formula & symmetry & method & result \\
\hline
Li3CrO4 & Pmn2_1 & HSE06 & conventional cell volume (16 atoms) 166.7 Å³ \\
MgLa2Zn & P4/mmm & MACE-MPA-0 (machine-learned potential) & conventional cell volume 115.4 Å³; number of atoms in the cell 4 \\
NaAlSi & P4/nmm & SevenNet-l3i5 (machine-learned potential) & conventional cell volume (6 atoms) 124.9 Å³ \\
MnSeO4·5H2O & P-1 & r²SCAN+U+rVV10 & conventional cell volume 383.5 Å³; number of atoms in the cell 42; volume per atom 9.130 Å³ \\
NaSrBeF5 & C2/c & r2SCAN & conventional cell volume (32 atoms) 428.5 Å³; volume per atom 13.39 Å³ \\
Li2SiS3 & Cmc21 & PBEsol & conventional cell volume 461.7 Å³; number of atoms in the cell 24 \\
YRh2PdGa4 & R-3m & PET-MAD-S 1.6 (machine-learned potential) & conventional cell volume (hexagonal axes) 394.5 Å³; number of atoms in the cell 24 \\
ZnB28N28 & P321 & r²SCAN+D4 & conventional cell volume (57 atoms) 619.0 Å³ \\